We ran r2SCAN+U on monoclinic Ni₂NaH₃S₂O₁₀ [C2/m] and found that its avg. Bader vol. (Na) is 9.0 Å3, its avg. Bader vol. (Ni) is 8.9 Å3, its avg. Bader vol. (H) is 1.4 Å3, its avg. Bader vol. (S) is 3.5 Å3 and its avg. Bader vol. (O) is 13.8 Å3.
We ran r²SCAN on monoclinic Pb₂Cd₂KCs₃ [Pm] and found that its avg. Bader vol. (Cs) is 45.4 Å3, its avg. Bader vol. (K) is 29.0 Å3, its avg. Bader vol. (Cd) is 41.1 Å3 and its avg. Bader vol. (Pb) is 59.7 Å3.
When cubic Al₄Pd₄La₃ [I4̄3m] is calculated with r²SCAN, the avg. Bader vol. (La) is 24.2 Å3, the avg. Bader vol. (Pd) is 31.8 Å3 and the avg. Bader vol. (Al) is 9.9 Å3.
When monoclinic KSbS₂ [C2/c] is calculated with r2SCAN+rVV10, the avg. Bader vol. (K) is 21.1 Å3, the avg. Bader vol. (Sb) is 27.2 Å3 and the avg. Bader vol. (S) is 33.1 Å3.
We ran r²SCAN on orthorhombic In₂Au₄Y₃ [Amm2] and found that its avg. Bader vol. (Y) is 15.6 Å3, its avg. Bader vol. (Au) is 27.1 Å3 and its avg. Bader vol. (In) is 22.8 Å3.
When Y3ScSi2C [Immm] is calculated with r²SCAN, the avg. Bader vol. (Y) is 16.5 Å3, the avg. Bader vol. (Sc) is 11.2 Å3, the avg. Bader vol. (Si) is 38.6 Å3 and the avg. Bader vol. (C) is 16.7 Å3.
When NiAs-type NiTe [P63/mmc] is calculated with r²SCAN, the avg. Bader vol. (Ni) is 12.3 Å3 and the avg. Bader vol. (Te) is 24.7 Å3.
We ran r²SCAN on Sc4Ni2Rh [R-3m] and found that its avg. Bader vol. (Sc) is 12.1 Å3, its avg. Bader vol. (Ni) is 26.1 Å3 and its avg. Bader vol. (Rh) is 23.9 Å3.
When La3Ag2N [Cmmm] is calculated with r²SCAN, the avg. Bader vol. (La) is 24.9 Å3, the avg. Bader vol. (Ag) is 27.9 Å3 and the avg. Bader vol. (N) is 15.8 Å3.
We ran r2SCAN+rVV10 on C9H4Br3N [P21/c] and found that its avg. Bader vol. (C) is 9.8 Å3, its avg. Bader vol. (H) is 6.0 Å3, its avg. Bader vol. (N) is 16.4 Å3 and its avg. Bader vol. (Br) is 34.2 Å3.
We ran r²SCAN on monoclinic Al₃Ag₇La₂ [P2/m] and found that its avg. Bader vol. (La) is 23.3 Å3, its avg. Bader vol. (Ag) is 21.8 Å3 and its avg. Bader vol. (Al) is 15.3 Å3.
We ran r²SCAN on orthorhombic Ga₂Pt₂Ba₃ [Immm] and found that its avg. Bader vol. (Ba) is 29.2 Å3, its avg. Bader vol. (Pt) is 35.9 Å3 and its avg. Bader vol. (Ga) is 23.3 Å3.